r2SCAN+rVV10 run on cubic Fr2RbYCl6 (#225) finished: electron effective mass = 0.40 mₑ
DFT (r2SCAN) run on tetragonal Rb2CrH5 (#123) finished: electron effective mass = 1.00 mₑ
DFT (r2SCAN) run on cubic Sn2ClF3 (#198) finished: electron effective mass = 1.30 mₑ
TASK run on monoclinic CuHgInTe3 (#8) (remark: doubtful: the gap is so narrow that the bands may be inverted) finished: electron effective mass = 0.04 mₑ
DFT (r2SCAN) run on tetragonal GaAsO4 (#109) finished: electron effective mass = 0.27 mₑ
SOGGA run on orthorhombic ordered Ga0.2Al0.8P0.4As0.6 (#44) (remark: doubtful) finished: electron effective mass = 0.36 mₑ
DFT (r2SCAN) run on orthorhombic ZnSb (Pbca) finished: electron effective mass = 0.16 mₑ; vs experiment: electron mass 0.15 m_e (density-of-states)
DFT (PBEsol) run on trigonal Mg3HgZn2Te6 (#156) finished: electron effective mass = 0.09 mₑ
OFR2 run on rhombohedral Se4O9 (#148) finished: electron effective mass = 1.67 mₑ
r2SCAN+rVV10, without spin-orbit coupling, over all directions run on PbSc2Te4 (Pnma) finished: electron effective mass = 0.64 mₑ
DFT (r2SCAN) run on trigonal MgVAsO6 (#163) finished: electron effective mass = 1.20 mₑ
DFT (r2SCAN) run on Ba9Y2Si6O24 (R-3) finished: electron effective mass = 0.57 mₑ